Calculated properties

cubic VCoIrZn intermetallic (F-43m) by r2SCAN => bulk modulus 225 GPa
monoclinic manganese palladium oxide (MnPdO<sub>4</sub>) (C2/m) by r²SCAN+U+rVV10 => bulk modulus 78 GPa
BaPdAu2In4 (R-3m) by r2SCAN => bulk modulus 52 GPa
tetragonal BaMg<sub>6</sub>In<sub>2</sub> intermetallic (P4/mmm) by PET-OMat-S (machine-learned potential) => bulk modulus 32 GPa
YFeSi3 (I4mm) by r2SCAN => bulk modulus 128 GPa
monoclinic magnesium niobium nitride (Mg<sub>2</sub>NbN<sub>3</sub>) (P2<sub>1</sub>/c) by r2SCAN => bulk modulus 167 GPa
rhombohedral Y<sub>4</sub>Rh<sub>2</sub>Pd intermetallic (R-3m) by r2SCAN => bulk modulus 88 GPa
hexagonal SrAg<sub>2</sub>Sn<sub>3</sub> intermetallic (P6/mmm), in the unit cell of SrAg<sub>2</sub>Al<sub>3</sub> by r2SCAN => bulk modulus 168 GPa